Calculated properties

CdCoO2 (space group P4/nmm) | SevenNet-l3i5 (machine-learned potential) (remark: not the ground state; without LO-TO splitting) | highest phonon wavenumber at q = 0 (without LO–TO splitting): 467 cm⁻¹
rhombohedral Sb(0001)/orthorhombic TlF(100) interface | r2SCAN+rVV10 | minimum interfacial distance: 3.69 Å | interfacial dipole: 0.23 eV
NaLiThS3 (space group P21/m) | r²SCAN | ΔE_hull: 47 meV/atom | cohesive energy: 4.78 eV/atom | calculated density: 4.30 g cm⁻³ | formation energy per atom including spin-orbit coupling: -1.869 eV/atom
Zn2Te2O7 (space group P1) | r²SCAN | hole effective mass at 6° from [1−10]: 3.1 m_e | hole effective mass at 6° from [11−1]: 14 m_e | hole effective mass at 18° from [111]: 19 m_e
Ba4Sr3 (space group P6/mmm) | r²SCAN | DOS at EF: 0.84 per eV per atom
Sr3MnN4 (space group P1) | r²SCAN | net spin moment: 0.12 μB/atom
LaI2Br (space group Cmcm) | r2SCAN+rVV10 | VBM-referenced center of mass of the occupied Br 4p partial DOS: -2.19 eV
ScRh2Sn (space group I4/mmm) | r²SCAN | principal component of the electric field gradient at the scandium site: -0.58 ×10²¹ V/m² | Sc quadrupolar asymmetry parameter ηQ: 0.00 | Sc quadrupolar coupling constant CQ (absolute value): 3.09 MHz | highest Sc NQR frequency: 0.663 MHz | principal component of the electric field gradient at the rhodium site: 0.87 ×10²¹ V/m² | Rh quadrupolar asymmetry parameter ηQ: 0.00
Cs4AgI3 (space group Cmmm) | r²SCAN | lattice parameter along the a axis: 10.99 Å | lattice constant b: 15.51 Å | c: 5.476 Å
Zn(H2SO4)2(HSO4)2 (space group P21/c) | r2SCAN+rVV10 | conduction-band effective mass: 0.60 m_e
Na3B3O4(OH)4 (space group Cc) | r²SCAN | energy separation ΔE to the next valence band: 0.00 eV
Y2Ru3Cu (space group R-3m) | r²SCAN | distance between nearest ruthenium atoms: 2.63 Å | nearest-neighbour Ru–Cu distance: 2.65 Å | nearest-neighbour Y–Ru distance: 3.07 Å
Hf3CN2 (space group Immm) | PBEsol | volume per atom: 11.7 A^3/atom
GeS2 (germanium disulfide) (space group I-42d), at 2 GPa | r²SCAN | lowest optical-branch frequency at the BZ center (negative for an imaginary mode): 111.3 cm⁻¹ | κl,avg (300 K): 6.886 W/mK | lattice thermal conductivity perpendicular to the c axis at 300 K: 5.445 W/mK | c-axis κ_lat at 300 K: 9.769 W/mK | average lattice thermal conductivity of the isotopically pure crystal at 300 K: 7.108 W/mK
Ba3Ca4O7 (space group Immm) | PBEsol | conduction-band effective mass: 0.71 m_e
Li2CdI4 (space group Pnma) | r2SCAN+rVV10 | K0: 18 GPa